Calculated properties

orthorhombic Sc6Ru5Ga in Immm by DFT-r2SCAN → energy above hull 0.0 meV/atom, cohesive energy 5.52 eV/atom, states at Fermi level 0.36 per eV per atom, unenhanced Sommerfeld coefficient 10.2 mJ/(mol K²), density 7.04 g/cm³
orthorhombic Ti6NbZn5 in Cmmm by DFT-r2SCAN → energy above hull 34 meV/atom, cohesive energy 3.68 eV/atom, states at Fermi level 0.71 per eV per atom, unenhanced Sommerfeld coefficient 19.9 mJ/(mol K²), density 6.23 g/cm³
trigonal Ba3Fe3NbSi2O14 in P321 by r2SCAN+U → vibrational entropy (50 K) 46 J/(mol K), vibrational entropy (100 K) 147 J/(mol K), vibrational entropy (200 K) 338 J/(mol K), vibrational entropy (298 K) 492 J/(mol K), vibrational entropy (600 K) 830 J/(mol K), vibrational entropy (1000 K) 1106 J/(mol K)
orthorhombic La3ZnSn2 in Pnma by r2SCAN+rVV10, harmonic, at constant volume → harmonic heat capacity at 298 K by r2SCAN 146.4 J/(mol K)
tetragonal Sr2Pt4ZnAs3 in P-4m2 by DFT-r2SCAN → energy above hull 95 meV/atom, cohesive energy 4.48 eV/atom, states at Fermi level 0.43 per eV per atom, unenhanced Sommerfeld coefficient 10.1 mJ/(mol K²), density 10.47 g/cm³, formation energy with spin-orbit coupling -0.816 eV/atom
hexagonal Hf3Pd2CuAl3 in P-62m by DFT-r2SCAN → energy above hull 36 meV/atom, cohesive energy 5.30 eV/atom, states at Fermi level 0.40 per eV per atom, unenhanced Sommerfeld coefficient 8.46 mJ/(mol K²), density 9.74 g/cm³, formation energy with spin-orbit coupling -0.639 eV/atom
Ti6IrHg in Pm-3 by DFT-r2SCAN → energy above hull 16 meV/atom, cohesive energy 4.82 eV/atom, states at Fermi level 0.77 per eV per atom, unenhanced Sommerfeld coefficient 14.48 mJ/(mol K²), density 8.60 g/cm³, formation energy with spin-orbit coupling -0.395 eV/atom
BaAgAl6 in P4/mmm by DFT-r2SCAN → energy above hull 9 meV/atom, cohesive energy 3.50 eV/atom, states at Fermi level 0.29 per eV per atom, unenhanced Sommerfeld coefficient 5.36 mJ/(mol K²), density 3.93 g/cm³
tetragonal Au5SnSi in P4/mmm by DFT-r2SCAN → energy above hull 71 meV/atom, cohesive energy 3.56 eV/atom, states at Fermi level 0.33 per eV per atom, unenhanced Sommerfeld coefficient 5.39 mJ/(mol K²), density 14.49 g/cm³, formation energy with spin-orbit coupling 0.019 eV/atom
trigonal WVS3Te in P3m1 by PBEsol+DMFT → electronic heat capacity coefficient γ 28.680 mJ/(mol K²)
tetragonal Hf3FePd12 in P4/mmm by DFT-r2SCAN → energy above hull 0.0 meV/atom, cohesive energy 5.27 eV/atom, states at Fermi level 0.10 per eV per atom, unenhanced Sommerfeld coefficient 3.7 mJ/(mol K²), density 12.55 g/cm³, formation energy with spin-orbit coupling -0.709 eV/atom
orthorhombic Hf2NbN3 in Immm by PBEsol+DMFT → electronic heat capacity coefficient γ 4.470 mJ/(mol K²)
Ce2Si7 in Cmmm by DFT-r2SCAN → energy above hull 150 meV/atom, cohesive energy 4.81 eV/atom, states at Fermi level 0.76 per eV per atom, unenhanced Sommerfeld coefficient 16.11 mJ/(mol K²), density 5.10 g/cm³
orthorhombic ScTi2Ru in Immm by DFT-r2SCAN → energy above hull 37 meV/atom, cohesive energy 5.32 eV/atom, states at Fermi level 0.67 per eV per atom, unenhanced Sommerfeld coefficient 6.32 mJ/(mol K²), density 5.83 g/cm³
cubic TiCoNiCu in F-43m by DFT-r2SCAN → energy above hull 83 meV/atom, cohesive energy 4.70 eV/atom, states at Fermi level 0.34 per eV per atom, unenhanced Sommerfeld coefficient 3.24 mJ/(mol K²), density 7.97 g/cm³
hexagonal InVSe2(11-20) slab in P-6m2, film thickness 6.6 Å by PBEsol+DMFT → electronic heat capacity coefficient γ 9.136 mJ/(mol K²)